Calculated properties

SevenNet-0 (machine-learned potential) gives SnBi2PbO6 [P4/mmm] a unit cell volume (10 atoms) of 165.5 Å³.
DFT-r2SCAN gives AlLa2P3 [Pnma] a unit cell volume (Z = 4) of 565.0 Å³.
DFT-PBE predicts that In4YN5 [R-3m] has a unit cell volume (hexagonal axes) of 407.5 Å³ and a number of atoms in the cell of 30.
DFT-PBEsol gives Nb2ScKO6 [I-42m] a unit cell volume (20 atoms) of 239.2 Å³.
DFT-HSE06 gives tetragonal HfO2 a unit cell volume (6 atoms) of 66.30 Å³.
DFT-r2SCAN gives MnCu8 [I4/mmm] a unit cell volume of 213.1 Å³, a number of formula units Z of 2 and a volume per atom of 11.84 Å³.
DFT-r2SCAN gives AgRa2ReS5O [I4mm] a unit cell volume (Z = 2) of 464.4 Å³ and a volume per atom of 23.22 Å³.
DFT-PBEsol predicts that GeScSbSe4 [I-4m2] has a unit cell volume of 339.4 Å³ and a number of formula units Z of 2.